PtAgZn6 (P-6m2)
functional: DFT (r2SCAN)
density of states at the Fermi level: 0.27 per eV per atom

FePt3O8 (P63mc)
functional: DFT (r2SCAN)
density of states at the Fermi level: 0.18 per eV per atom

YZn4 (Cmcm)
functional: DFT (r2SCAN)
density of states at the Fermi level: 0.38 per eV per atom

La3Rh2 (R-3c)
functional: DFT (r2SCAN)
density of states at the Fermi level: 0.52 per eV per atom

ScMnAl (Amm2)
functional: DFT (r2SCAN)
density of states at the Fermi level: 0.62 per eV per atom

Au4BrRb7 (Cm)
functional: DFT (r2SCAN)
density of states at the Fermi level: 0.57 per eV per atom

Ca5Si7 (P-62m)
functional: DFT (r2SCAN)
density of states at the Fermi level: 0.25 per eV per atom

ordered W0.5Mo0.5B (I-4m2)
functional: DFT (r2SCAN)
density of states at the Fermi level: 0.31 per eV per atom

Pt2SbSr2 (Immm)
functional: r²SCAN+rVV10
density of states at the Fermi level: 0.18 per eV per atom

Fe3GeTa2 (P63/mmc)
functional: DFT (r2SCAN)
density of states at the Fermi level: 0.88 per eV per atom

O12Ta2Y5 (C2/m)
functional: DFT (r2SCAN)
density of states at the Fermi level: 0.063 per eV per atom

Mo4RhTa5 (P4/mmm)
functional: DFT (r2SCAN)
density of states at the Fermi level: 0.53 per eV per atom

As3Mn2Ni5 (Cmc21)
functional: DFT (r2SCAN)
density of states at the Fermi level: 0.52 per eV per atom

Ga3NiSr2 (Pmm2)
functional: DFT (r2SCAN)
density of states at the Fermi level: 0.71 per eV per atom

ordered RhGa0.2Al0.8 (P4/mmm)
functional: DFT (r2SCAN)
density of states at the Fermi level: 0.21 per eV per atom

Ag3P2S8 (P-3m1)
functional: r²SCAN+rVV10
density of states at the Fermi level: 0.20 per eV per atom

GaGe3Ni12 (P4/mmm)
functional: DFT (r2SCAN)
density of states at the Fermi level: 0.55 per eV per atom

Fe3CoAl4 (P4/mmm)
functional: DFT (r2SCAN)
density of states at the Fermi level: 0.23 per eV per atom

La2Mg17 (P63/mmc)
functional: DFT (r2SCAN)
density of states at the Fermi level: 0.43 per eV per atom

BaBiF2Sr (I4mm)
functional: r²SCAN+rVV10
density of states at the Fermi level: 0.16 per eV per atom

Sr2MnInS5 (Cmc21)
functional: DFT (r2SCAN)
density of states at the Fermi level: 0.084 per eV per atom

As2Rh3Sr (C2/m)
functional: DFT (r2SCAN)
density of states at the Fermi level: 0.43 per eV per atom

La7BCl12 (R-3)
functional: r²SCAN+rVV10
density of states at the Fermi level: 0.23 per eV per atom

Ge3La6Se2Te (C2/m)
functional: r²SCAN+rVV10
density of states at the Fermi level: 0.13 per eV per atom